Computed values

Al1 Ge1 Na1 Se4 [#23] by r2SCAN+rVV10 => unit cell volume (Z = 2) 368.6 Å³
YScNi2 intermetallic [#38] by r2SCAN => unit cell volume (Z = 2) 145.9 Å³
Al1 Ge2 Sb1 Zr2 [#63] by r2SCAN => unit cell volume (24 atoms) 475.9 Å³, volume per atom 19.83 Å³
nickel vanadium fluoride (NiVF6) [#148] by r2SCAN+rVV10 (remark: not the ground state) => unit cell volume (hexagonal axes) 272.7 Å³, number of formula units Z 3, volume per atom 11.36 Å³
scandium nitride (ScN) [#187] by PET-OMat-S (machine-learned potential) => unit cell volume (2 atoms) 23.76 Å³
rutile HfO2 [P42/mnm] by PBE => unit cell volume (Z = 2) 76.46 Å³
O4 Si1 Ta1 [#1] by r2SCAN => unit cell volume (36 atoms) 500.4 Å³
hafnium tin oxide (HfSnO4) [#166] by PBE => unit cell volume (hexagonal axes, 18 atoms) 202.9 Å³, volume per atom 11.27 Å³
magnesium antimonide (Mg3Sb2) [#164] by PBEsol => unit cell volume (5 atoms) 128.1 Å³, volume per atom 25.62 Å³
Ti3Fe2Al [P4/mmm] by BEEF-vdW => unit cell volume 83.96 Å³, number of formula units Z 1
AgSbS2 [R-3m] by PET-MAD-S 1.6 (machine-learned potential) => unit cell volume (hexagonal axes, Z = 3) 255.8 Å³, volume per atom 21.32 Å³
lanthanum nickel gallium germanide (LaNiGa2Ge) [#44] by r2SCAN => unit cell volume (Z = 2) 184.5 Å³
half-Heusler YNiBi [F-43m] by PBE => unit cell volume 273.7 Å³, number of formula units Z 4
Cd1 S1 Se1 Te2 Zn3 [#8] by PET-OMAD-S (machine-learned potential) => unit cell volume 410.2 Å³, number of formula units Z 2
BaTiO3 [Amm2] by LDA => unit cell volume (10 atoms) 124.4 Å³, volume per atom 12.44 Å³
Li3CuWO5 [P-1] by r2SCAN => unit cell volume 188.4 Å³, number of formula units Z 2, volume per atom 9.420 Å³
barium selenide (BaSe3) [#113] by WC => unit cell volume 216.9 Å³, number of formula units Z 2
MgS2 [R-3m] by PET-MAD-S 1.6 (machine-learned potential) => unit cell volume (hexagonal axes, Z = 3) 184.3 Å³, volume per atom 20.48 Å³
LaIn3 [Pm-3m] by LDA => unit cell volume 101.0 Å³, number of atoms in the cell 4
platinum sulfide (Pt3S8) [#148] by PBEsol => unit cell volume (hexagonal axes) 582.7 Å³, number of formula units Z 3, volume per atom 17.66 Å³
cubic spinel Mn3O4 [#227] by PET-OMat-S (machine-learned potential) => unit cell volume 659.9 Å³, number of formula units Z 8
barium chromium oxide (Ba3CrO5) [#123] by PBEsol => unit cell volume (9 atoms) 140.6 Å³
samarium gallium telluride (Sm2GaTe) [#63] by r2SCAN => unit cell volume 449.4 Å³, number of atoms in the cell 16, volume per atom 28.09 Å³
Br4 Fr4 I1 Tl1 [#160] by r2SCAN+rVV10 => unit cell volume (hexagonal axes) 1214 Å³, number of formula units Z 3